Calculated properties

r2SCAN gives monoclinic sodium calcium plutonium oxide Na<sub>2</sub>Ca<sub>3</sub>PuO<sub>6</sub> in C2/m, monoclinic a NN Pu–O separation of 2.24 Å, a NN Ca–O separation of 2.32 Å and a NN Na–O separation of 2.46 Å.
r2SCAN predicts that monoclinic uranium chromium phosphide UCr<sub>5</sub>P<sub>3</sub> in P2<sub>1</sub>/m, monoclinic has a NN Cr–P separation of 2.34 Å and a NN U–P separation of 2.88 Å.
r2SCAN predicts that monoclinic rubidium potassium silver hydride RbKAgH<sub>3</sub> in P2<sub>1</sub>/m, monoclinic has a NN Ag–H separation of 1.68 Å, a NN K–H separation of 2.57 Å and a NN Rb–H separation of 2.85 Å.
r2SCAN+rVV10 gives monoclinic Cs<sub>6</sub>H<sub>2</sub>BrF<sub>3</sub> in C2/m, monoclinic a NN Cs–F separation of 2.92 Å, a NN Cs–H separation of 3.16 Å and a NN Cs–Br separation of 3.42 Å.
r2SCAN gives orthorhombic Sc-Pt-Al compound ScPtAl in Pnma, orthorhombic a NN Pt–Al separation of 2.54 Å and a NN Sc–Pt separation of 2.72 Å.
r2SCAN predicts that Y2VRu3 in Cmmm has a NN V–Ru separation of 2.52 Å and a NN Y–Ru separation of 2.74 Å.
r2SCAN gives monoclinic cerium neptunium zirconium nitride CeNp<sub>2</sub>Zr<sub>3</sub>N<sub>6</sub> in C2/m, monoclinic a NN Zr–N separation of 2.29 Å, a NN Np–N separation of 2.47 Å and a NN Ce–N separation of 2.49 Å.
r2SCAN+rVV10 predicts that C18H12Lu2O14 in P-1 has a NN H–O separation of 0.98 Å, a NN H–C separation of 1.08 Å, a NN C–O separation of 1.25 Å, a first-neighbor distance r(C–C) of 1.38 Å and a NN Lu–O separation of 2.18 Å.
r2SCAN+rVV10 predicts that tetragonal rubidium thallium calcium bromide Rb<sub>2</sub>TlCaBr<sub>5</sub> in P4/mmm, tetragonal has a NN Ca–Br separation of 2.72 Å, a NN Tl–Br separation of 3.15 Å and a NN Rb–Br separation of 3.43 Å.
r2SCAN predicts that rhombohedral Sr-Pt-Zn compound SrPtZn<sub>2</sub> in R-3m, rhombohedral has a NN Pt–Zn separation of 2.56 Å and a NN Sr–Zn separation of 3.16 Å.
r2SCAN+rVV10 predicts that rhombohedral sodium yttrium scandium telluride Na<sub>4</sub>Y<sub>3</sub>ScTe<sub>8</sub> in R-3m, rhombohedral has a NN Sc–Te separation of 2.98 Å, a NN Y–Te separation of 3.07 Å and a NN Na–Te separation of 3.18 Å.
r2SCAN predicts that ScNi4Bi in F-43m has a first-neighbor distance r(Ni–Ni) of 2.44 Å, a NN Ni–Bi separation of 2.88 Å and a NN Sc–Ni separation of 2.88 Å.